* In2V3Cl8 (space group P63mc): r2SCAN+rVV10 compression modulus 14 GPa
* ScTaS4 (space group P2/m), sheet, 2 layers: r2SCAN-L surface electron affinity χ 5.9 eV
* PtC₈H₁₂S₄ (space group P1̄): r2SCAN+rVV10 compression modulus 12 GPa
* V₄Si₂N (space group Pbam): DFT (r2SCAN) calculated band gap 0.0 eV
* KLiTlFeF₆ (space group F4̄3m): DFT (r2SCAN) compression modulus 54 GPa
* corundum-type In₂O₃, Cl-for-O substitution, in the growth that favours it most: r2SCAN with HSE06 band edges (remark: further charges may be stable) formation energy (charge +1, Fermi level at VBM) -1.12 eV, formation energy (charge 0, Fermi level at VBM) 1.60 eV
* scandium silver aluminum germanide (Sc₃AgAl₃Ge₂) (space group P6̄2m): DFT (r2SCAN) modulus of rigidity (G) 54.5 GPa, E-modulus 138 GPa, Poisson ratio 0.27, mass density 4.82 g/cc, bulk modulus under hydrostatic loading 98.1 GPa, universal anisotropy index A^U 0.34
* SrLaMgTaO₆ (space group Pc), Sr monovacancy: r2SCAN with HSE06 band edges N_unpaired (q = +2) 2, N_unpaired (q = -1) 1, N_unpaired (q = -2) 0.00
* barium erbium selenide (BaEr₂Se₄) (space group Pnma): r2SCAN+rVV10 (remark: 4f moments left out) magnetization M 0.0 μB/atom
* Cs₂HfCl₄Br₂ (space group C2/m), +3% biaxial strain in the (100) plane, other dimensions held: M11 calculated band gap 10.2 eV
* iridium sulfide (Ir₂S₃) (space group R3̄c): r2SCAN+SOC hole-band spin splitting 0.00 meV, α (VB spin splitting) 0.00 eV Å, SOC-induced conduction-band spin splitting 0.00 meV, k-linear conduction-band spin-splitting coefficient 0.00 eV Å
* Ca3FeAlHf2SiO12 (space group I-42d): r2SCAN+U hull distance 0.0 meV per atom, mass density 5.29 g/cc, energy of formation including the spin-orbit interaction -3.372 eV per atom
* SrMgSbI (space group R3̄m): r2SCAN+rVV10 compression modulus 23 GPa
* ytterbium ruthenium phosphide (YbRu₂P₂) (space group I4/mmm): DFT (r2SCAN) formation enthalpy -1.1 eV per atom
* C₈H₈HoNO₉ (space group P1̄): r2SCAN+rVV10 modulus of rigidity (G) 16.0 GPa, E-modulus 41.2 GPa, Poisson ratio 0.29, mass density 2.73 g/cc, bulk modulus under hydrostatic loading 25.3 GPa, universal anisotropy index A^U 4.0
* PbSiO3 (space group Pm-3m): MS2 electron effective mass m* 0.30 m_0
* NiSeO₃ (space group C2/m): r2SCAN+U+rVV10 mean-field transition temperature TMF 58 K, Curie–Weiss θ -55 K, magnon bandwidth 16 meV, maximum magnon velocity 8.1 km s⁻¹, minimum spin-wave velocity 0.92 km s⁻¹
* NbSb₃(PO₄)₆ (space group R3): DFT (r2SCAN) (remark: signs depend on the cell's orientation) piezoelectric strain coefficient d11 -3.5 pC/N, piezoelectric strain coefficient d14 0.3 pC/N, piezoelectric strain coefficient d15 -9.1 pC/N, piezoelectric strain coefficient d22 7.9 pC/N, piezoelectric strain coefficient d31 0.8 pC/N, piezoelectric strain coefficient d33 -0.4 pC/N
* ZnRh2O4 (space group Fd-3m): r2SCAN, Reuss's bound at 300 K r2SCAN Reuss-averaged bulk modulus at 300 K 194.0 GPa
* intermetallic Y₅NiAu₄ (space group P4/mmm): DFT (PBEsol) softest optical mode frequency at q = 0 (negative if unstable) 29.38 cm⁻¹
* intermetallic Cr₂Co (space group Fd3̄m), -0.5% biaxial strain in the (111) plane: DFT (PBEsol) V/N 11 Å³ per atom
* intermetallic MgAg₅Au₅ (space group P1̄): DFT (r2SCAN) Bader partial charge averaged over Mg sites 1.62 e, Bader partial charge averaged over Ag sites 0.05 e, Bader partial charge averaged over Au sites -0.37 e
* palladium(111)–Ca-terminated orthorhombic perovskite-structured calcium stannate (010) interface: r2SCAN+rVV10 (remark: this method failed a lab check: a work of adhesion's change between two substrates) separation work 1.19 J/m2, W_adh (upper limit 2 × metal surface energy) 1.19 J/m2, contact angle θ 112 deg
* ordered GaP₀.₄As₀.₂Sb₀.₄ (space group I4̄m2): PET-OMAD-S+D3(BJ) (machine-learned potential) Hill shear modulus 33.28 GPa, Hill-averaged Young's modulus 85.75 GPa, C11 118.2 GPa, C12 31.81 GPa, C13 52.97 GPa, C33 95.91 GPa
* bismuth magnesium hafnium oxide (Bi₂MgHfO₆) (space group P2₁/c): r2SCAN shifted to the HSE06 gap+SOC n(0) 2.40, electronic contribution to the dielectric constant 5.76, refractive index at 589 nm 2.52, zero-frequency electronic birefringence Δn(0) 0.071, birefringence (λ = 589 nm) 0.080, V-number 15
* C₆H₈CdN₁₀O₂ (space group Fdd2): r2SCAN+rVV10 (remark: without LO-TO splitting) highest Γ-point phonon frequency 3156 cm⁻¹
* H₂HgNCl (space group Pmma), +1% uniaxial strain along [010], other dimensions held: G0W0+BSE exciton binding energy (lowest direct state) 0.578 eV, refractive index n at 589 nm with electron-hole interaction 1.921
* CsY3N3 (space group I4/mmm), no spin: r2SCAN+rVV10 mass density 3.81 g/cc, atomization energy per atom 5.53 eV per atom, density of states at the Fermi energy 0.203 per eV per atom
* cobalt nickel arsenide (Co₃NiAs₄) (space group Pm): DFT (r2SCAN) average Bader volume per Co atom 10.6 Å3, average Bader volume per Ni atom 10.8 Å3, average Bader volume per As atom 16.4 Å3
* InAlNSb (space group P2221): MACE-MPA-0 (machine-learned potential) (remark: without LO-TO splitting) highest Γ-point phonon frequency 589 cm⁻¹
* Zn₄P₆N₁₂S (space group I4̄3m): DFT (r2SCAN) Vzz at the Zn nucleus -1.95 ×10²¹ V/m², zinc electric field gradient (EFG) asymmetry parameter 0.00, magnitude of e²qQ/h at the Zn site 5.74 MHz, highest ν_NQR(Zn) 1.72 MHz, Vzz at the P nucleus -0.80 ×10²¹ V/m², phosphorus electric field gradient (EFG) asymmetry parameter 0.00
* OsAs₂(010)/magnesium heptaboride (001) interface: r2SCAN+rVV10 ideal work of separation (W_sep) 2.29 J/m2, closest atomic contact across the interface 2.00 angstrom, interface dipole barrier 0.31 eV